TiSrO3 (space group #99), p-type carriers | r2SCAN+SOC | largest ratio of power factor to scattering time at 300 K: 30 ×10¹⁰ W/(m K² s) | largest ratio of power factor to scattering time at 600 K: 64 ×10¹⁰ W/(m K² s) | largest ratio of power factor to scattering time at 900 K: 90 ×10¹⁰ W/(m K² s)
HgInPSe (space group R3m), holes | r2SCAN+SOC (remark: The undoped crystal's own electrons and holes change the coefficient by 10 μV/K or more up to 10¹⁸ per cm³ at 300 K, up to 10¹⁹ at 600 K and up to 10¹⁹ at 900 K, and the second set's often at heavier doping and lower temperature too. Those values, of which some even have their sign reversed, hang on the gap, and on giving electrons and holes the same relaxation time. r2SCAN usually makes a gap too narrow. HSE06 gives these bands a gap of 0.55 eV) | largest ratio of power factor to scattering time at 300 K: 7.4 ×10¹⁰ W/(m K² s) | largest ratio of power factor to scattering time at 600 K: 26 ×10¹⁰ W/(m K² s) | largest ratio of power factor to scattering time at 900 K: 50 ×10¹⁰ W/(m K² s)